First-principles data

Na(100) on top of InN(11-20) | r²SCAN+rVV10 | shortest interatomic distance across the interface: 2.25 Å | interfacial dipole shift: -2.08 eV